Simulation summary

monoclinic ZrPaSrNaO₆ in Pc, #7 was studied in derived from HSE06, and from the study of self-trapping (r²SCAN, with the carrier's self-interaction removed), with any spin-orbit correction, where its calculated self-trapped electron level above the VBM (any SOC correction included in the gap) equals 3.24 eV. triclinic Hf₄As₈O₂₇ in P1, #1 was studied in derived from HSE06, and from the study of self-trapping (r²SCAN, with the carrier's self-interaction removed), with any spin-orbit correction, where its calculated self-trapped electron level above the VBM (any SOC correction included in the gap) equals 1.49 eV.